{"formula": "Ba3SrTaNbO9", "sg": "P3m1", "xc": "r²SCAN", "remark": "doubtful: the cell and its end members may not have kept one structure", "enthalpy of mixing ΔH_mix from the P-3m1 end members Ba3SrTa2O9 and Ba3SrNb2O9 [meV per atom]": -0.216}